Simulation summary

Li2ZnSn (F-43m) by r2SCAN with spin-orbit coupling => band gap by r2SCAN with spin-orbit coupling 0.00 eV, topological band gap by r2SCAN 0.00 eV